DFT results

compound  symmetry  case  theory  remark  result
InP  -  interstitial hydrogen adjacent to a selenium dopant on a phosphorus site  HSE06 hybrid DFT  -  complex binding energy for (Se_P–H_i)²⁺ from Se_P¹⁺ + H_i¹⁺ (positive if bound) -0.41 eV; complex binding energy for (Se_P–H_i)⁰ from Se_P¹⁺ + H_i¹⁻ (positive if bound) 0.59 eV
tetragonal rutile SnO2  -  tin vacancy defect adjacent to a tantalum dopant on a tin site  PBE0  Ta_Sn–v_Sn can rearrange into a lower defect; v_Sn(-4) may not be converged; v_Sn can rearrange into a lower defect  complex binding energy for (Ta_Sn–Vac_Sn)³⁻ from Ta_Sn¹⁺ + Vac_Sn⁴⁻ (positive if bound) 3.01 eV
InGaZnO4  P2/m, #10  tin dopant on an indium site adjacent to an aluminum dopant on a gallium site, ordered mixed crystal  HSE06 hybrid DFT  -  complex binding energy for (Al_Ga–Sn_In)¹⁺ from Al_Ga⁰ + Sn_In¹⁺ (positive if bound) 0.01 eV
alpha-quartz SiO2  P3221  C on Si's site next to interstitial Cu  PBE0  C_Si–Cu_i can rearrange into a lower defect  complex binding energy for (C_Si–Cu_i)²⁺ from C_Si⁰ + Cu_i²⁺ (positive if bound) 0.74 eV; complex binding energy for (C_Si–Cu_i)¹⁺ from C_Si⁰ + Cu_i¹⁺ (positive if bound) 0.26 eV